Calculated properties

- trigonal Ti3Mo3CN5 in P3m1: DFT-HSE06 N(E) within ~0.4 eV of E_F 0.352 states/eV per atom
- cubic TiNb3 in Fm-3m, neutral antisite titanium on the niobium sublattice (TiNb) (next to 8 Nb), 32 atoms/cell: DFT-r2SCAN N(E) within ~0.4 eV of E_F 1.596 states/eV per atom
- rhombohedral Sr3MgY3S8 in R-3m, neutral yttrium vacancy (VY), 30 atoms/cell: DFT-PBEsol N(E) within ~0.4 eV of E_F 0.297 states/eV per atom
- trigonal Nb2C in P-3m1: PBEsol+D3(BJ)-ATM N(E) within ~0.4 eV of E_F 0.518 states/eV per atom